Calculated properties

Y3SeS2 (P-3m1) by DFT-r2SCAN => ⟨q_Bader⟩(Y) 1.71 e, ⟨q_Bader⟩(Se) -1.61 e, ⟨q_Bader⟩(S) -1.76 e
Fr2TlTaO4 (Imm2), neutral missing Ta atom (V_Ta), 32-site supercell by DFT-r2SCAN => average nearest-neighbor outward relaxation at the defect site -0.425 Å, maximum change in position of a host atom 1.097 Å
RbPuF4 (Pnma) by r2SCAN+U => closest Pu–F contact distance 2.29 Å, closest Rb–F contact distance 2.71 Å
Rb3TlCe3Se8 (R-3m) by r2SCAN+rVV10 => local magnetic moment on Ce 0.64 Bohr magnetons
ilmenite-type calcium tin oxide, -4.5% equibiaxial strain in (0001), other strain components zero by DFT-HSE06 (remark: doubtful) => hole effective mass (harmonic mean over directions) 2.106 m₀
V4O7F5 (C2) by r2SCAN+U => plasma energy 1.11 eV, rms Fermi velocity ⟨v_F²⟩^(1/2) 1.52 ×10⁵ m/s, product of electrical resistivity ρ and carrier mean free path λ 70.4 ×10⁻¹⁶ Ω m², ω_p,min 0.48 eV, largest intraband plasma frequency 1.60 eV, ρ × λ (best axis) 43.3 ×10⁻¹⁶ Ω m²
Ac2MnSnO6 (C2/m) by r2SCAN+U => average Bader volume of Mn 9.3 Å3, average Bader volume of Ac 21.1 Å3, average Bader volume of Sn 9.6 Å3, average Bader volume of O 13.3 Å3
CsUI6 (R-3) by DFT-HSE06 => max abs(m) in U atomic spheres 1.40 Bohr magnetons
Si0.7Al0.3O1.11N0.5 glass by r2SCAN+rVV10 (remark: a learned potential made the glass) => mean Z*_Al 2.77 e, mean Z*_N -2.14 e, mean Z*_O -1.82 e, mean Z*_Si 3.22 e
Rb3U2ZrSe6 (C2/m) by r2SCAN+rVV10 => E_hull 25 meV/atom, cohesive energy 4.64 eV atom⁻¹, theoretical density 5.99 g/cm³, ΔE_f with SOC -1.564 eV atom⁻¹
Cu2CdSiTe2S2 (Fmm2), missing Cu atom (V_Cu), defect formation energy minimized over growth conditions by r2SCAN with HSE06 band edges => formation energy with the Fermi level at midgap 0.05 eV
Rb2WO2F4 (P2_1/m) by Boltzmann equation in r2SCAN => anisotropy factor κ_lat(max)/κ_lat(min) at T = 300 K from the BTE with the r2SCAN meta-GGA 1.17, lattice thermal conductivity along the least conductive direction at 300 K (BTE, r2SCAN) 0.63 W/m·K, lattice thermal conductivity (κ_xx + κ_yy + κ_zz)/3 at 300 K in r2SCAN 0.67 W/m·K